Computed values

wurtzite AlAs (space group P63mc) was studied in DFT (r2SCAN), where its cell volume V equals 91.54 Å³ and its number of formula units Z equals 2.